DFT results

formula  symmetry  case  functional  remark  result
AuV2O6  #2  -  r²SCAN+U  -  effective mass of holes in a direction inclined at 26° to [11−1] 7.5 m0; effective mass of holes in a direction inclined at 19° to [011] 27 m0; effective mass of holes in a direction inclined at 14° to [1−11] 36 m0
Ni3Ti3Te2O16  #8  -  r²SCAN+U and HSE06  -  maximum thickness-shear electromechanical coupling coefficient k² 3.6 %; max. e31,f (clamped film) 0.61 C/m²; (e31,f²/ε)_max 3.6 GPa
V3AuC  #221  -  r²SCAN+SOC  -  vanadium orbital moment m_orb for S ∥ c -0.010 Bohr magnetons; gold orbital moment m_orb for S ∥ c 0.006 Bohr magnetons; orbital magnetic moment of vanadium with spins along the a axis -0.010 Bohr magnetons; orbital magnetic moment of gold with spins along the a axis 0.007 Bohr magnetons
TiSn2PtS8  #10  neutral native Pt interstitial (Pt_i), 24-atom cell, from the pure elements  LDA  doubtful: it relaxed to a cell whose proportions differ from the given one's by over 8%  formation enthalpy 0.6 eV
KNa2GaI4  #10  -  r²SCAN+rVV10  -  distance to the convex hull 61 meV per atom; crystal binding energy relative to isolated atoms 2.72 eV atom⁻¹; ρ 3.84 g/cm³; E_form (SOC) -1.197 eV atom⁻¹
Li3PmSc2S6  #12  -  r²SCAN  -  formation energy -2.0 eV atom⁻¹
C8H4FNO2  P21/c  -  HSE  -  computed direct gap Eg^dir 2.85 eV; computed SOC-corrected band gap 2.80 eV
La2AgSbS5  Cmc21  -  r²SCAN  -  electron m* (∥ c) 0.41 m0; electron effective mass along b 0.53 m0; me*[100] 0.76 m0
La3Nb0.5Sb0.5O7  #63  random alloy  r²SCAN  The cell didn't keep the structure that is given, since the atoms of one kind of site moved 0.12 Å together, so its values are those of a distorted form  mean bond length dav(Nb–O) 2.00 Å; mean bond length dav(Sb–O) 2.00 Å
non-crystalline ZrBiTiOx (Zr:Bi:Ti = 50:30:20)  -  -  r²SCAN+rVV10  a learned potential made the glass  mass density 6.17 g/cm³
Ag3SbS2Te2  #5  -  PET-OMAD-S (machine-learned potential)  -  shear modulus (VRH average) 11.81 GPa; VRH-averaged elastic modulus E 32.62 GPa; ω_max(Γ) of the simulation cell 307.7 cm^-1; VRH Poisson's ratio 0.381; polycrystalline P-wave velocity 3.242 km s⁻¹; polycrystalline shear wave velocity 1.421 km s⁻¹
ScCrRh4In2  P4/mmm  -  r²SCAN  -  electric field gradient (EFG) Vzz at scandium nuclei -0.08 ×10²¹ V/m²; (Vxx − Vyy)/Vzz at the Sc site 0.03; Sc quadrupolar coupling constant CQ (absolute value) 0.441 MHz; frequency of the uppermost Sc NQR line 0.095 MHz; electric field gradient (EFG) Vzz at chromium nuclei 0.74 ×10²¹ V/m²; (Vxx − Vyy)/Vzz at the Cr site 0.58
Cs5P2I  #140  -  HSE  -  computed direct gap Eg^dir 1.04 eV; computed SOC-corrected band gap 0.78 eV; computed minimum vertical band gap in the presence of SOC 1.03 eV
Cs2RbScF6  #87  -  r²SCAN  -  electric field gradient (EFG) Vzz at cesium nuclei -3.02 ×10²¹ V/m²; (Vxx − Vyy)/Vzz at the Cs site 0.00; Cs quadrupolar coupling constant CQ (absolute value) 0.251 MHz; frequency of the uppermost Cs NQR line 0.054 MHz; electric field gradient (EFG) Vzz at rubidium nuclei 0.27 ×10²¹ V/m²; (Vxx − Vyy)/Vzz at the Rb site 0.00
MgSbSe2Br  #12  -  GGA-PBEsol  -  orientationally averaged effective hole mass (harmonic average) 1.181 m0; shear modulus (VRH average) 19.99 GPa; VRH-averaged elastic modulus E 49.57 GPa; VRH Poisson's ratio 0.240; polycrystalline P-wave velocity 3.414 km s⁻¹
Cmcm ZrSi2(010) on I4/mmm ZrAl3(001)  -  -  r²SCAN+rVV10  -  ideal work of separation 3.02 J/m^2; minimum atom–atom distance between film and substrate 2.47 Å; work function of the film minus that of the substrate 0.15 eV